compound & symmetry & system & theory & remark & result \\
\hline
AlBaHSi & P3m1 & positive charge carriers (holes) & HSE06 + spin-orbit coupling & - & thermoelectric power at 600 K and a carrier density of 1e+18 cm⁻³ 626 uV/K; thermoelectric power at 600 K and a carrier density of 1e+19 cm⁻³ 429 uV/K; thermoelectric power at 600 K and a carrier density of 1e+20 cm⁻³ 245 uV/K; thermoelectric power at 600 K and a carrier density of 1e+21 cm⁻³ 123 uV/K \\
Mn$_{9}$S$_{8}$ & Fm-3m & - & r2SCAN meta-GGA & - & net spin moment 0.00 μB per atom \\
In$_{11}$Sn & P6/mmm & - & r2SCAN meta-GGA & - & density of states at the Fermi level with spin-orbit coupling 0.46 per eV per atom \\
Pb2(SO4)F2 & C2/c & (001) surface, ending in Pb over O, from the bulk band edges & r2SCAN meta-GGA & - & surface ionisation energy 5.85 eV \\
Ti2WMoS2Se6 & Pmm2 & +2% biaxial strain in the (010) plane, other dimensions held & HISS+SOC & - & density of states N(E) averaged over approximately E$_{F}$ ± 0.4 eV 0.233 states/eV per atom \\
La$_{4}$Ru$_{2}$Sn & Cc & - & r2SCAN meta-GGA & - & cell volume per atom 28.4 Å³ per atom \\
In$_{4}$SSe$_{3}$ & P6$_{3}$mc & - & AMSET without the carriers' screening of phonons (r²SCAN's bands fitted to HSE06's, with spin-orbit coupling) & - & thermoelectric power from AMSET for 10¹⁹ holes/cm³ at 600 K 337 uV/K; polar optical phonon scattering rate of holes in the pure crystal at 600 K 112.3 per ps \\
LaNiIrGe2 & I-4m2 & - & r2SCAN meta-GGA & - & average on-site plus induced spin moment μ$_{s}$ per Ni 0.85 Bohr magnetons \\
Co$_{3}$Ge$_{4}$Si$_{3}$ & Im-3m & - & r2SCAN meta-GGA & - & B$_{0}$ 155 GPa \\
As$_{2}$Sc$_{3}$Se & C2/m & Ge atom occupying an As lattice site, sublattice concentration 1/10 & MACE-MPA-0 (machine-learned potential) & - & substitution energy E$_{sub}$ 1.18 eV \\
trigonal ErH₃ & - & - & r2SCAN meta-GGA & - & single-crystal elastic constant C11 205 GPa; single-crystal elastic constant C12 58.2 GPa; single-crystal elastic constant C13 21.4 GPa; single-crystal elastic constant C33 188 GPa; single-crystal elastic constant C44 44.1 GPa; single-crystal elastic constant C14 -1.8 GPa \\
GeHf$_{3}$N$_{2}$ & P6$_{3}$/mmc & - & r2SCAN meta-GGA & - & single-crystal elastic constant C11 348 GPa; single-crystal elastic constant C12 120 GPa; single-crystal elastic constant C13 154 GPa; single-crystal elastic constant C33 313 GPa; single-crystal elastic constant C44 130 GPa \\
a-AgSe$_{9}$ & - & - & r²SCAN+rVV10 & a learned potential made the glass & specific heat capacity in the harmonic approximation at 500 K 0.300 J g⁻¹ K⁻¹; specific heat capacity in the harmonic approximation at 600 K 0.302 J g⁻¹ K⁻¹ \\
YMnF₅ & C2/c, monoclinic & - & r²SCAN+U and HSE06 & - & max. polar LO freq. 612 cm-1 \\
Cr$_{5}$NaS$_{8}$ & Cm & - & r2SCAN meta-GGA & - & net spin moment 0.00 μB per atom \\
Cl$_{3}$HgTl & Pnma & positive charge carriers (holes) & HSE06 + spin-orbit coupling & - & thermoelectric power at 300 K and a carrier density of 1e+18 cm⁻³ 614 uV/K; thermoelectric power at 300 K and a carrier density of 1e+19 cm⁻³ 416 uV/K; thermoelectric power at 300 K and a carrier density of 1e+20 cm⁻³ 221 uV/K; thermoelectric power at 300 K and a carrier density of 1e+21 cm⁻³ 63 uV/K \\